{"formula": "Tl3MnHf2Se6", "sg": "C2/m", "xc": "r2SCAN+rVV10", "EFG Vzz (Mn) [×10²¹ V/m²]": -0.11, "asymmetry parameter η of the Mn EFG tensor": 0.42, "Mn quadrupolar coupling constant CQ (absolute value) [MHz]": 0.869, "max. NQR freq. (Mn) [MHz]": 0.253, "EFG Vzz (Hf) [×10²¹ V/m²]": -2.81, "asymmetry parameter η of the Hf EFG tensor": 0.07}
{"formula": "UAs2", "sg": "P4/nmm", "case": "(001) surface, ending in As over U", "xc": "r2SCAN", "surface energy [J/m^2]": 0.68}
{"formula": "K2HgCl4·H2O", "sg": "Pbam", "xc": "r2SCAN", "conduction-band effective mass [m0]": 0.68}
{"formula": "Al2MgLa4", "sg": "R-3m", "xc": "r2SCAN", "D_calc [g/cc]": 4.85}
{"formula": "NpNaKO3", "sg": "P21/m", "xc": "r2SCAN", "VB effective density of states at 300 K [cm⁻³]": 6.9e+20, "energy separation to the next valence band of the same spin [eV]": 0.03, "absolute energy difference between the majority- and minority-spin VBMs [eV]": 2.20}
{"formula": "CuCaSrSb2", "sg": "Cmc21", "xc": "r2SCAN+rVV10", "DOS(EF) (with SOC) [per eV per atom]": 0.50}
{"formula": "Ti6Al3C2N", "sg": "Cm", "xc": "r2SCAN", "cell length a [angstrom]": 5.240, "lattice parameter b [angstrom]": 9.080, "c lattice constant [angstrom]": 7.073, "D_calc [g/cc]": 4.136, "mean nearest-neighbor separation [angstrom]": 2.275, "interaxial angle β in the conventional cell [°]": 104.3}
{"formula": "Sn2PuKF8", "sg": "P-1", "xc": "r2SCAN+U", "volume magnetization μ0M [T]": 0.27}
{"formula": "RbPoO3H", "sg": "P-1", "xc": "HSE06", "calculated band gap Eg [eV]": 4.44}
{"formula": "Al5FeHf", "sg": "P4/mmm", "case": "-2.4% biaxial strain in the (110) plane", "xc": "r2SCAN", "average of the two in-plane principal stresses (tension taken as positive) [GPa]": -6.474}
{"formula": "MgS", "sg": "F-43m", "xc": "PBEsol, with HSE06's band energies", "acoustic-mode share of the resistance to electron transport, to the nearest 5 percent [%]": 25, "electron transport relaxation time τe [fs]": 37, "electron mobility along the highest-mobility axis (full matrix elements) [cm2/V·s]": 230, "n-type Seebeck coefficient magnitude predicted by that model for 10¹⁸ carriers/cm³ [μV K⁻¹]": 290, "DOS effective mass m*d of electrons with HSE06 band energies [m0]": 0.28, "acoustic-phonon share of the inverse hole mobility 1/μh (nearest 5%) [%]": 40}
{"formula": "Nb2CoAl4", "sg": "Cm", "xc": "r2SCAN", "formation energy [eV atom⁻¹]": -0.26}
{"formula": "AuK2Cs2Cl3", "sg": "P4/mmm", "xc": "BEEF-vdW", "isotropic aggregate VS [km s⁻¹]": 1.415, "Debye characteristic temperature from elastic data [K]": 134.8}
{"formula": "TaLaSrBaO6", "sg": "R3", "xc": "r2SCAN", "mean atomic volume [A^3/atom]": 15.7}
{"formula": "Cr2LiN3", "sg": "Imm2", "xc": "PBEsol", "B0 [GPa]": 126}
{"formula": "Y5NiPb3", "sg": "P63/mcm", "xc": "r2SCAN", "Drude plasma energy ħΩ_p [eV]": 2.08, "rms Fermi velocity ⟨v_F²⟩^(1/2) [×10⁵ m/s]": 2.31, "ρ0 × λ [×10⁻¹⁶ Ω m²]": 29.6, "minimum unscreened plasma frequency [eV]": 1.62, "maximum Drude plasma frequency [eV]": 2.77, "figure of merit ρλ along the optimal transport axis [×10⁻¹⁶ Ω m²]": 19.2}